DFT results

According to PET-OMat-S (machine-learned potential), In2Al3As4Sb in No. 44 has a shear modulus (VRH average) of 29.56 GPa, a Young's modulus (Voigt–Reuss–Hill average) of 75.28 GPa, a ν_VRH of 0.274, an empirically estimated Vickers hardness of 4.463 GPa, a polycrystalline P-wave velocity of 4.593 km/s and a polycrystalline transverse sound velocity of 2.564 km/s.
At the PET-OMAD-S+D3(BJ) (machine-learned potential) level, Cd5HgSe6 in P31m shows a shear modulus (VRH average) of 12.55 GPa, a Young's modulus (Voigt–Reuss–Hill average) of 35.03 GPa, an energy relative to the composition-weighted average of CdSe and HgSe in their P63mc forms of 2.290 meV atom⁻¹, a ν_VRH of 0.396, a polycrystalline P-wave velocity of 3.411 km/s and a polycrystalline transverse sound velocity of 1.416 km/s.
According to PET-OMAD-S+D3(BJ) (machine-learned potential), bismuth selenide iodide (BiSeI) in No. 12 has a shear modulus (VRH average) of 15.58 GPa, a Young's modulus (Voigt–Reuss–Hill average) of 40.25 GPa and a ν_VRH of 0.292.
At the PET-OMat-S (machine-learned potential) level, Pd4As in P-421c shows a shear modulus (VRH average) of 34.92 GPa, a Young's modulus (Voigt–Reuss–Hill average) of 96.93 GPa, a second-order elastic constant C11 of 198.6 GPa, a second-order elastic constant C12 of 115.2 GPa, a second-order elastic constant C13 of 122.2 GPa and a second-order elastic constant C33 of 180.6 GPa.
At the PET-OMat-S (machine-learned potential) level, Mn2CuC in No. 166 shows a shear modulus (VRH average) of 69.36 GPa, a Young's modulus (Voigt–Reuss–Hill average) of 178.4 GPa, a second-order elastic constant C11 of 254.6 GPa, a second-order elastic constant C12 of 71.31 GPa, a second-order elastic constant C13 of 95.69 GPa and a second-order elastic constant C33 of 219.0 GPa.
According to MACE-MPA-0 (machine-learned potential), Ti3W3Ge2Si in No. 189 has a shear modulus (VRH average) of 90.37 GPa, a Young's modulus (Voigt–Reuss–Hill average) of 236.2 GPa, a second-order elastic constant C11 of 316.1 GPa, a second-order elastic constant C12 of 152.7 GPa, a second-order elastic constant C13 of 145.9 GPa and a second-order elastic constant C33 of 310.6 GPa.
At the PET-OMAD-S (machine-learned potential) level, W3GaC2 in P63/mmc shows a shear modulus (VRH average) of 89.17 GPa, a Young's modulus (Voigt–Reuss–Hill average) of 237.9 GPa, a second-order elastic constant C11 of 315.5 GPa, a second-order elastic constant C12 of 161.5 GPa, a second-order elastic constant C13 of 217.4 GPa and a second-order elastic constant C33 of 351.8 GPa.
According to SevenNet-l3i5 (machine-learned potential), CaO4 in C2/c (remark: doubtful: it relaxed to a cell whose proportions differ from the given one's by over 8%) has a shear modulus (VRH average) of 14.88 GPa, a Young's modulus (Voigt–Reuss–Hill average) of 42.05 GPa, a ν_VRH of 0.413, a polycrystalline P-wave velocity of 5.770 km/s, a polycrystalline transverse sound velocity of 2.219 km/s and a ΘD (elastic) of 332.5 K.
According to PET-OMat-S (machine-learned potential), Ir7Sn in No. 225 has a shear modulus (VRH average) of 162.6 GPa, a Young's modulus (Voigt–Reuss–Hill average) of 413.5 GPa, a second-order elastic constant C11 of 461.2 GPa, a second-order elastic constant C12 of 221.6 GPa, a second-order elastic constant C44 of 199.5 GPa and a ν_VRH of 0.271.
According to MACE-MPA-0 (machine-learned potential), MgTi4AlC2 in No. 187 has a shear modulus (VRH average) of 63.22 GPa, a Young's modulus (Voigt–Reuss–Hill average) of 161.9 GPa, a second-order elastic constant C11 of 233.8 GPa, a second-order elastic constant C12 of 100.6 GPa, a second-order elastic constant C13 of 62.50 GPa and a second-order elastic constant C33 of 199.6 GPa.
Measurements on CaZrO3 (Pnma) find a Young's modulus of 180 GPa (ceramic). According to r2SCAN meta-GGA, orthorhombic CaZrO3 in Pnma has a shear modulus (VRH average) of 93.74 GPa, a Young's modulus (Voigt–Reuss–Hill average) of 236.2 GPa, a ν_VRH of 0.260, a polycrystalline P-wave velocity of 7.927 km/s and a polycrystalline transverse sound velocity of 4.516 km/s.
According to MACE-MPA-0 (machine-learned potential), CeNi in Cmcm (remark: doubtful: it relaxed to a cell whose proportions differ from the given one's by over 8%) has a shear modulus (VRH average) of 9.57 GPa, a Young's modulus (Voigt–Reuss–Hill average) of 27.15 GPa, a ν_VRH of 0.418, a polycrystalline P-wave velocity of 2.906 km/s, a polycrystalline transverse sound velocity of 1.090 km/s and a ΘD (elastic) of 134.6 K.
At the EAM (force field) level, Ta2Mo in P-3m1 shows a shear modulus (VRH average) of 79.69 GPa, a Young's modulus (Voigt–Reuss–Hill average) of 212.0 GPa, a second-order elastic constant C11 of 323.9 GPa, a second-order elastic constant C12 of 156.7 GPa, a second-order elastic constant C13 of 144.2 GPa and a second-order elastic constant C33 of 336.5 GPa.
According to PET-OMat-S (machine-learned potential), MgCuNiIn in No. 216 has a shear modulus (VRH average) of 39.96 GPa, a Young's modulus (Voigt–Reuss–Hill average) of 105.3 GPa, a second-order elastic constant C11 of 118.5 GPa, a second-order elastic constant C12 of 84.69 GPa, a second-order elastic constant C44 of 70.24 GPa and a ν_VRH of 0.317.
At the PET-MAD-S 1.6 (machine-learned potential) level, InGaBi2 in No. 12 shows a shear modulus (VRH average) of 10.38 GPa, a Young's modulus (Voigt–Reuss–Hill average) of 28.46 GPa, a ν_VRH of 0.371, a polycrystalline P-wave velocity of 2.391 km/s, a polycrystalline transverse sound velocity of 1.083 km/s and a ΘD (elastic) of 119.3 K.
According to Stillinger-Weber (force field), Hg3ZnS4 in Amm2 has a shear modulus (VRH average) of 22.65 GPa, a Young's modulus (Voigt–Reuss–Hill average) of 61.21 GPa, a ν_VRH of 0.351, a polycrystalline P-wave velocity of 3.768 km/s, a polycrystalline transverse sound velocity of 1.805 km/s and a ΘD (elastic) of 210.2 K.